1. HfZrO4 (HZO) [Pc], Sr_Hf–Sc_Hf pair, ordered alloy structure: r2SCAN (remark: the host may rearrange around Sc_Hf–Sr_Hf(+2); the host may rearrange around Sr_Hf(+2)) E_bind for (Sc_Hf-Sr_Hf)^{2+} formed from Sc_Hf^{0} + Sr_Hf^{2+} (positive means attraction) 0.45 eV
2. monoclinic HfO2 [P21/c], Ca on Hf's site next to W on Hf's site: PBE0 (remark: the host may rearrange around Ca_Hf–W_Hf(+2); the host may rearrange around Ca_Hf(0)) E_bind for (Ca_Hf-W_Hf)^{2+} formed from Ca_Hf^{0} + W_Hf^{2+} (positive means attraction) 0.26 eV
3. HfSiO4 (hafnium orthosilicate) [I4_1/amd], Va_Si–F_O pair: PBE0 (remark: the host may rearrange around F_O–v_Si(0); F_O–v_Si can rearrange into a lower defect; v_Si can rearrange into a lower defect) E_bind for (F_O-Va_Si)^{0} formed from F_O^{+} + Va_Si^{-} (positive means attraction) 2.67 eV
4. monoclinic ZrO2 [P21/c], Ca on Zr's site next to interstitial H: HSE06 E_bind for (Ca_Zr-H_i)^{-} formed from Ca_Zr^{2-} + H_i^{+} (positive means attraction) 0.74 eV, E_bind for (Ca_Zr-H_i)^{3-} formed from Ca_Zr^{2-} + H_i^{-} (positive means attraction) -0.19 eV
5. beta-Ga2O3 [C2/m], F on O's site next to Mg on Ga's site: r2SCAN E_bind for (F_O-Mg_Ga)^{+} formed from F_O^{+} + Mg_Ga^{0} (positive means attraction) 0.42 eV, E_bind for (F_O-Mg_Ga)^{0} formed from F_O^{+} + Mg_Ga^{-} (positive means attraction) 0.74 eV
6. cubic yttria, N_O–Ge_Y pair: r2SCAN (remark: Ge_Y–N_O(+5) may not be converged) E_bind for (Ge_Y-N_O)^{5+} formed from Ge_Y^{+} + N_O^{4+} (positive means attraction) 0.08 eV
7. rutile germania, H_i–As_Ge pair: PBE0 E_bind for (As_Ge-H_i)^{2+} formed from As_Ge^{+} + H_i^{+} (positive means attraction) -0.37 eV, E_bind for (As_Ge-H_i)^{0} formed from As_Ge^{-} + H_i^{+} (positive means attraction) 0.86 eV
8. CdTe (cadmium telluride), Va_Cd–Va_Cd pair: HSE06 (remark: v_Cd–v_Cd can rearrange into a lower defect) E_bind for (Va_Cd-Va_Cd)^{2-} formed from Va_Cd^{2-} + Va_Cd^{0} (positive means attraction) 0.57 eV, E_bind for (Va_Cd-Va_Cd)^{3-} formed from Va_Cd^{2-} + Va_Cd^{-} (positive means attraction) -0.14 eV
9. α-quartz silicon dioxide [P3_221], Va_O–Va_O pair: HSE06 (remark: v_O–v_O(+2) may not be converged) E_bind for (Va_O-Va_O)^{2+} formed from Va_O^{0} + Va_O^{2+} (positive means attraction) 0.92 eV
10. α-Al2O3 [R-3c], F on O's site next to N on O's site: r2SCAN (remark: F_O–N_O(+4) may not be converged; the host may rearrange around F_O–N_O(+4)) E_bind for (F_O-N_O)^{4+} formed from F_O^{+} + N_O^{3+} (positive means attraction) -1.01 eV
11. InGaZnO4 (IGZO) [P2/m], Li_Zn–Hf_In pair, ordered alloy structure: PBE0 E_bind for (Hf_In-Li_Zn)^{2+} formed from Hf_In^{+} + Li_Zn^{+} (positive means attraction) -0.03 eV, E_bind for (Hf_In-Li_Zn)^{+} formed from Hf_In^{+} + Li_Zn^{0} (positive means attraction) 0.11 eV, E_bind for (Hf_In-Li_Zn)^{0} formed from Hf_In^{+} + Li_Zn^{-} (positive means attraction) 0.48 eV
12. AlN (aluminum nitride), Zr_Al–Ge_Al pair: PBE0 E_bind for (Ge_Al-Zr_Al)^{2+} formed from Ge_Al^{+} + Zr_Al^{+} (positive means attraction) -0.56 eV, E_bind for (Ge_Al-Zr_Al)^{0} formed from Ge_Al^{-} + Zr_Al^{+} (positive means attraction) 1.20 eV, E_bind for (Ge_Al-Zr_Al)^{-} formed from Ge_Al^{-} + Zr_Al^{0} (positive means attraction) 1.30 eV
13. 4H-silicon carbide, Va_Si–B_Si pair: HSE06 (remark: B_Si–v_Si(-4) may not be converged; B_Si–v_Si can rearrange into a lower defect; v_Si(-4) may not be converged; v_Si can rearrange into a lower defect) E_bind for Fermi level at the conduction band minimum (positive means attraction) -0.88 eV
14. diamond-cubic Ge [Fd-3m], S on Ge's site next to interstitial H: HSE06 E_bind for Fermi level at the valence band maximum (positive means attraction) 1.05 eV, E_bind for Fermi level in the middle of the gap (positive means attraction) 1.71 eV, E_bind for Fermi level at the conduction band minimum (positive means attraction) 1.19 eV, E_bind for neutral pair from neutral constituents (positive means attraction) 1.71 eV